First-principles data

1. O6RbTe2 [Fd-3m]: DFT (r2SCAN) main component V_zz of the EFG tensor at Rb 0.00 ×10²¹ V/m², main component V_zz of the EFG tensor at Te -6.23 ×10²¹ V/m², η_Q(Te) 0.00, main component V_zz of the EFG tensor at O 15.5 ×10²¹ V/m², η_Q(O) 0.35, magnitude of the O quadrupole coupling constant 9.59 MHz
2. Ca5CrN5 [Pbcm]: DFT (r2SCAN) main component V_zz of the EFG tensor at Cr -7.36 ×10²¹ V/m², η_Q(Cr) 0.04, magnitude of the Cr quadrupole coupling constant 26.7 MHz, highest zero-field quadrupole resonance frequency of the Cr nuclei 13.3 MHz